First-principles data

According to r2SCAN, the (021) Cu5Mg13Y5 surface (Cmcm) (terminated by Mg over Mg, Mg (out of YMg2Cu), Mg, Cu, Mg, YMg, YMgCu (out of YMg2Cu) and Mg) has a work function of 3.36 eV.
According to r2SCAN, the (110) surface of Ta3TiVC5 (I4mm) (4.4 Å film) has a work function of 3.36 eV.
At the r2SCAN level, the (001) Mo3Y2Si4 surface (P21/c) (terminated by Y over 2 Si) shows a work function of 3.38 eV.
According to r2SCAN, the (100) Sn2Ba3N2 surface (P21/m) has a work function of 3.24 eV.
At the r2SCAN level, the (001) AlMnSi surface (I4mm) (terminated by Al over Mn) shows a work function of 3.04 eV.
According to r2SCAN, the (101) surface of Y3Ir2 (I4/mcm) (ending in Y2Ir over Y) has a work function of 2.92 eV.
At the r2SCAN level, the (001) WNbB surface (Cmcm) shows a work function of 3.82 eV.
At the r2SCAN level, the (0001) Ga3Zn3Nb surface (R-3m) shows a work function of 4.14 eV.
At the r2SCAN level, the (101) surface of Sc2Mg2Ag (I4/mmm) (ending in Mg over Sc) shows a work function of 3.49 eV.
According to r2SCAN, the (321) surface of Nb2Ni (I4/mcm) (no spin) has a work function of 4.12 eV.
According to r2SCAN, the (201) Ni3Gd4C5 surface (C2/m) has a work function of 3.11 eV.
According to r2SCAN, the (110) surface of A15 Mo3Al (Pm-3n) (ending in Al over Mo) has a work function of 4.28 eV.
According to r2SCAN, the (110) NaZn13-type Cu13La surface (terminated by half a layer of LaCu over Cu) has a work function of 3.68 eV.
At the r²SCAN+rVV10 level, the (001) Pb4KS5 surface (I4/m) shows a work function of 4.64 eV.
At the HSE06 level, the (111) RhIr3 surface (Pm-3m) (13.2 Å thick film) shows a work function of 5.39 eV.
At the r2SCAN level, the (001) Hg6Dy surface (P4/mmm) shows a work function of 3.83 eV.